CaZn3S2Se2 (R3m); DFT-LDA; E_form: -0.98 eV per atom
L12 Ni3Pd (Pm-3m); r2SCAN meta-GGA; E_form: 0.04 eV per atom
TlSO3Cl (#166); r2SCAN meta-GGA; E_form: -1.21 eV per atom
UAuSb2 (P4/nmm); BEEF-vdW (remark: not the ground state); E_form: -0.33 eV per atom
Fe3GaSi2 (P-3m1); r2SCAN meta-GGA; E_form: -0.12 eV per atom
Sc5Zr3N8 (#166); r2SCAN meta-GGA; E_form: -2.13 eV per atom
perovskite YTiO3 (#62); HSE06+D3; E_form: -3.51 eV per atom
SrNiIrAl5 (Imm2); r2SCAN meta-GGA; E_form: -0.62 eV per atom
LiIr2Sn2 (Pmmn); r2SCAN meta-GGA; E_form: -0.31 eV per atom
Ca3SbBO3 (P63/mmc); r2SCAN meta-GGA; E_form: -2.60 eV per atom
Ga2SiTe5 (#84); r2SCAN+rVV10; E_form: -0.25 eV per atom
CdZn2Te3 (#20); PBEsol+D3(BJ) (remark: doubtful: it includes the strain energy of another functional's geometry); E_form: -0.28 eV per atom
PbLi4P2 (Cmmm); r2SCAN+D3(BJ); E_form: -0.33 eV per atom
WMnIrRh (#119); r2SCAN meta-GGA (remark: not the ground state); E_form: -0.27 eV per atom
Rb3KBr4F4 (Amm2); HSE06 hybrid DFT; E_form: -1.87 eV per atom
Rh2TiSn (I4/mmm); r2SCAN meta-GGA; E_form: -0.78 eV per atom